With r2SCAN, we obtain for TaNi3Se4 (tantalum nickel selenide) (space group P-43m) a mean net atomic charge of Ni from Bader analysis of 0.31 e, a mean net atomic charge of Ta from Bader analysis of 1.57 e and a mean net atomic charge of Se from Bader analysis of -0.63 e.
Calculations on the Sc-Rh-Pd-Sn compound Sc3Rh2PdSn3 (space group P-62m) with r2SCAN yield a mean net atomic charge of Sc from Bader analysis of 1.57 e, a mean net atomic charge of Rh from Bader analysis of -1.49 e, a mean net atomic charge of Pd from Bader analysis of -1.09 e and a mean net atomic charge of Sn from Bader analysis of -0.22 e.
Calculations on CsAsSe3 (space group P2_1) with r2SCAN+rVV10 yield a mean net atomic charge of Cs from Bader analysis of 0.80 e, a mean net atomic charge of As from Bader analysis of 0.43 e and a mean net atomic charge of Se from Bader analysis of -0.41 e.
With r2SCAN, we obtain for Y2AlSi (space group Amm2) a mean net atomic charge of Y from Bader analysis of 1.50 e, a mean net atomic charge of Al from Bader analysis of -0.51 e and a mean net atomic charge of Si from Bader analysis of -2.49 e.
With r2SCAN, we obtain for the Co-Ir-Pt compound CoIrPt6 (space group I4/mmm) a mean net atomic charge of Co from Bader analysis of 0.78 e, a mean net atomic charge of Ir from Bader analysis of 0.00 e and a mean net atomic charge of Pt from Bader analysis of -0.13 e.
Calculations on the Hf-Zr-Pt compound Hf2ZrPt9 (space group P4/mmm) with r2SCAN yield a mean net atomic charge of Hf from Bader analysis of 2.01 e, a mean net atomic charge of Zr from Bader analysis of 1.97 e and a mean net atomic charge of Pt from Bader analysis of -0.67 e.
With r2SCAN, we obtain for PdAu6Zn2 (space group C2/m) a mean net atomic charge of Pd from Bader analysis of 0.06 e, a mean net atomic charge of Au from Bader analysis of -0.22 e and a mean net atomic charge of Zn from Bader analysis of 0.62 e.
With r2SCAN+rVV10, we obtain for Y2GeI2 (space group R-3m) a mean net atomic charge of Y from Bader analysis of 1.78 e, a mean net atomic charge of Ge from Bader analysis of -2.13 e and a mean net atomic charge of I from Bader analysis of -0.72 e.
With r2SCAN, we obtain for CaIr2P (space group I41/amd) a mean net atomic charge of Ca from Bader analysis of 1.41 e, a mean net atomic charge of Ir from Bader analysis of -0.68 e and a mean net atomic charge of P from Bader analysis of -0.06 e.
Calculations on Y5BiP6 (yttrium bismuth phosphide) (space group C2/m) with r2SCAN yield a mean net atomic charge of Y from Bader analysis of 1.87 e, a mean net atomic charge of Bi from Bader analysis of 1.03 e and a mean net atomic charge of P from Bader analysis of -1.73 e.
Calculations on NaMo6Cl13 (sodium molybdenum chloride) (space group P-1) with r2SCAN+U+rVV10 yield a mean net atomic charge of Na from Bader analysis of 0.89 e, a mean net atomic charge of Mo from Bader analysis of 1.13 e and a mean net atomic charge of Cl from Bader analysis of -0.59 e.
With r2SCAN, we obtain for Nb7Te6 (space group P-1) a mean net atomic charge of Nb from Bader analysis of 0.73 e and a mean net atomic charge of Te from Bader analysis of -0.85 e.
Calculations on the Ti-Ta-Mo compound Ti3TaMo8 (space group Immm) with r2SCAN yield a mean net atomic charge of Ti from Bader analysis of 1.17 e, a mean net atomic charge of Ta from Bader analysis of 0.36 e and a mean net atomic charge of Mo from Bader analysis of -0.48 e.
With r2SCAN+rVV10, we obtain for Cs2Sn2Se5 (cesium tin selenide) (space group C2/c) a mean net atomic charge of Cs from Bader analysis of 0.79 e, a mean net atomic charge of Sn from Bader analysis of 1.28 e and a mean net atomic charge of Se from Bader analysis of -0.83 e.
With r2SCAN, we obtain for ErTl (space group Pm-3m) a mean net atomic charge of Er from Bader analysis of 1.38 e and a mean net atomic charge of Tl from Bader analysis of -1.38 e.
With r2SCAN+rVV10, we obtain for NaCdAcBr6 (sodium cadmium actinium bromide) (space group P-31c) a mean net atomic charge of Na from Bader analysis of 0.88 e, a mean net atomic charge of Cd from Bader analysis of 1.09 e, a mean net atomic charge of Ac from Bader analysis of 2.19 e and a mean net atomic charge of Br from Bader analysis of -0.69 e.
With r2SCAN, we obtain for the Ba-Sr-Cu compound Ba2SrCu2 (space group P4/mbm) a mean net atomic charge of Ba from Bader analysis of 0.93 e, a mean net atomic charge of Sr from Bader analysis of 0.61 e and a mean net atomic charge of Cu from Bader analysis of -1.23 e.
With r2SCAN, we obtain for Li3CuZr2S6 (lithium copper zirconium sulfide) (space group C2/m) a mean net atomic charge of Li from Bader analysis of 0.91 e, a mean net atomic charge of Cu from Bader analysis of 0.64 e, a mean net atomic charge of Zr from Bader analysis of 2.20 e and a mean net atomic charge of S from Bader analysis of -1.29 e.
With r2SCAN+rVV10, we obtain for C3H16N6O2S3 (space group C2/c) a mean net atomic charge of C from Bader analysis of 1.00 e, a mean net atomic charge of H from Bader analysis of 0.50 e, a mean net atomic charge of O from Bader analysis of -1.23 e, a mean net atomic charge of N from Bader analysis of -1.31 e and a mean net atomic charge of S from Bader analysis of -0.24 e.
With r2SCAN, we obtain for TaNb6Sb (tantalum niobium antimonide) (space group Amm2) a mean net atomic charge of Ta from Bader analysis of -0.03 e, a mean net atomic charge of Nb from Bader analysis of 0.19 e and a mean net atomic charge of Sb from Bader analysis of -1.09 e.
With r2SCAN, we obtain for Th3HgC (thorium mercury carbide) (space group Pm-3m) a mean net atomic charge of Th from Bader analysis of 1.32 e, a mean net atomic charge of Hg from Bader analysis of -1.78 e and a mean net atomic charge of C from Bader analysis of -2.20 e.
With r2SCAN+rVV10, we obtain for C15H17N3O (space group P-1) a mean net atomic charge of C from Bader analysis of 0.25 e, a mean net atomic charge of H from Bader analysis of 0.08 e, a mean net atomic charge of O from Bader analysis of -1.23 e and a mean net atomic charge of N from Bader analysis of -1.29 e.
Calculations on Gd11Y5O24 (gadolinium yttrium oxide) (space group C2) with r2SCAN yield a mean net atomic charge of Gd from Bader analysis of 2.12 e, a mean net atomic charge of Y from Bader analysis of 2.22 e and a mean net atomic charge of O from Bader analysis of -1.43 e.
With r2SCAN, we obtain for the Sc-Ni-In compound ScNi2In2 (space group P-3m1) a mean net atomic charge of Sc from Bader analysis of 1.52 e, a mean net atomic charge of Ni from Bader analysis of -0.82 e and a mean net atomic charge of In from Bader analysis of 0.06 e.
Calculations on Hg3PaCl6 (mercury protactinium chloride) (space group C2/m) with r2SCAN+rVV10 yield a mean net atomic charge of Hg from Bader analysis of 0.27 e, a mean net atomic charge of Pa from Bader analysis of 2.66 e and a mean net atomic charge of Cl from Bader analysis of -0.58 e.
Calculations on the La-Ru-Sn compound La3Ru2Sn3 (space group C2/m) with r2SCAN yield a mean net atomic charge of La from Bader analysis of 1.31 e, a mean net atomic charge of Ru from Bader analysis of -1.04 e and a mean net atomic charge of Sn from Bader analysis of -0.62 e.
With r2SCAN, we obtain for AlCr3VS8 (aluminum chromium vanadium sulfide) (space group R3m) a mean net atomic charge of Al from Bader analysis of 2.34 e, a mean net atomic charge of Cr from Bader analysis of 1.40 e, a mean net atomic charge of V from Bader analysis of 1.61 e and a mean net atomic charge of S from Bader analysis of -1.02 e.
Calculations on the Mg-Rh-Ga compound MgRh2Ga2 (space group P4/mbm) with r2SCAN yield a mean net atomic charge of Mg from Bader analysis of 1.56 e, a mean net atomic charge of Rh from Bader analysis of -1.11 e and a mean net atomic charge of Ga from Bader analysis of 0.33 e.
With r2SCAN+rVV10, we obtain for Tl2PdI2Br2 (space group Pmm2) a mean net atomic charge of Tl from Bader analysis of 0.66 e, a mean net atomic charge of Pd from Bader analysis of 0.30 e, a mean net atomic charge of I from Bader analysis of -0.31 e and a mean net atomic charge of Br from Bader analysis of -0.50 e.
With r2SCAN, we obtain for Eu2O2(CN2) (space group P-3m1) a mean net atomic charge of Eu from Bader analysis of 2.07 e, a mean net atomic charge of C from Bader analysis of 1.73 e, a mean net atomic charge of O from Bader analysis of -1.32 e and a mean net atomic charge of N from Bader analysis of -1.62 e.
Calculations on La6GeAs3P2 (space group C2/m) with r2SCAN+rVV10 yield a mean net atomic charge of La from Bader analysis of 1.65 e, a mean net atomic charge of Ge from Bader analysis of -1.53 e, a mean net atomic charge of As from Bader analysis of -1.63 e and a mean net atomic charge of P from Bader analysis of -1.73 e.
Calculations on the Hf-V-Fe compound Hf5VFe4 (space group P4/mmm) with r2SCAN yield a mean net atomic charge of Hf from Bader analysis of 1.16 e, a mean net atomic charge of V from Bader analysis of -0.46 e and a mean net atomic charge of Fe from Bader analysis of -1.33 e.